Calculated properties

When MgPd$_{2}$Zn in Immm is calculated with r2SCAN meta-GGA, the unit-cell volume (8 atoms) is 117.4 Å³ and the volume per atom is 14.67 Å³.
We ran r2SCAN meta-GGA on La$_{2}$Pd$_{8}$B in Amm2 and found that its unit-cell volume (22 atoms) is 390.5 Å³.
When CoCu8 in Immm is calculated with HSE06 hybrid DFT (remark: doubtful), the unit-cell volume (18 atoms) is 217.5 Å³.
We ran PET-MAD-S 1.6+D3(BJ) (machine-learned potential) on CsK$_{3}$Cd$_{4}$Sb$_{4}$ in P2/m and found that its unit cell volume is 417.7 Å³ and its number of formula units Z is 1.
When SnHfGe$_{2}$ in R3m is calculated with DFT (PBE), the cell volume V (hexagonal axes) is 354.0 Å³ and the number of atoms in the cell is 12.
When KLaZr$_{2}$O$_{6}$ in Amm2 is calculated with SevenNet-0+D3(BJ) (machine-learned potential), the unit cell volume (Z = 2) is 289.7 Å³ and the volume per atom is 14.48 Å³.
We ran PET-OMat-S (machine-learned potential) on wurtzite CdTe and found that its volume of the conventional unit cell is 145.5 Å³ and its number of atoms in the cell is 4.
When Si$_{2}$Se$_{3}$S in C2 is calculated with r²SCAN+rVV10, the volume of the unit cell is 295.6 Å³, the number of formula units Z is 2 and the volume per atom is 24.63 Å³.
We ran r2SCAN meta-GGA on Rb3IrO4 in I4/mmm and found that its unit cell volume (Z = 2) is 317.1 Å³ and its volume per atom is 19.82 Å³.
When GaCl in C2/m is calculated with r²SCAN+D3(BJ), the unit-cell volume is 215.9 Å³, the number of formula units Z is 4 and the volume per atom is 26.98 Å³.
When Pb$_{5}$CdSe$_{3}$Te$_{3}$ in P3m1 is calculated with HSE06 hybrid DFT, the unit cell volume is 368.1 Å³ and the number of atoms in the cell is 12.
We ran r2SCAN meta-GGA on Pd$_{6}$Zn$_{2}$Bi in C2/m and found that its cell volume V is 289.6 Å³ and its number of atoms in the cell is 18.